Formula	Symmetry	Method	Result
Ti5Hg4	No. 139	DFT (r2SCAN)	conventional cell volume (18 atoms) 335.0 Å³
ScPt6Sn	No. 123	DFT (r2SCAN)	volume of the unit cell (Z = 1) 128.2 Å³
SrCaMg4Al2Sn2	No. 38	DFT (r2SCAN)	cell volume V 519.5 Å³; number of formula units Z 2; volume per atom 25.97 Å³
gallium germanium telluride (GaGeTe)	No. 12	rVV10	cell volume 349.9 Å³; number of formula units Z 4
BaSr2Zr3O9	No. 123	DFT (PBE)	unit cell volume 223.6 Å³; number of formula units Z 1
TaRhZn2	No. 35	DFT (r2SCAN)	conventional cell volume (8 atoms) 118.1 Å³
MgGa	No. 187	DFT (PBEsol)	cell volume (2 atoms) 38.42 Å³
Ca4TaNbN6	C2	hybrid DFT (HSE06)	unit cell volume 308.7 Å³; number of formula units Z 2
Ir5Ga3	No. 65	MACE-MPA-0 (machine-learned potential)	unit cell volume 231.1 Å³; number of atoms in the cell 16
BiInCl6	C2	r2SCAN+rVV10	unit cell volume (16 atoms) 458.9 Å³
CuPt-ordered In0.5Ga0.5Sb	-	PET-OMat-S (machine-learned potential)	volume of the conventional unit cell (hexagonal axes) 400.0 Å³; number of atoms in the cell 12; volume per atom 33.34 Å³
ordered Mg0.25Hg0.75S0.25Te0.75	No. 38	vdW-DF-cx	volume of the conventional unit cell 504.4 Å³; number of atoms in the cell 16
Ac2Cu2O2SeS	No. 74	MACE-MPA-0 (machine-learned potential)	cell volume (32 atoms) 619.5 Å³
tin telluride (SnTe)	No. 160	PET-OMAD-S (machine-learned potential)	cell volume V (hexagonal axes, Z = 3) 185.8 Å³; volume per atom 30.97 Å³
Ti3GaC	Pm-3m	SCAN+rVV10	cell volume 70.73 Å³; number of formula units Z 1
Ti4Ni5Ag3Al4	No. 215	r2SCAN+rVV10	conventional cell volume 221.8 Å³; number of atoms in the cell 16